triclinic BaK<sub>2</sub>HfSe<sub>3</sub>S [P1, No. 1] was studied in AM05 (remark: doubtful), where its hole eff. mass (directional harmonic avg.) equals 2.248 m_0.
Within LDA, tetragonal CS<sub>2</sub> [P4<sub>2</sub>/mnm, No. 136] (remark: doubtful) is found to have a hole eff. mass (directional harmonic avg.) of 0.922 m_0.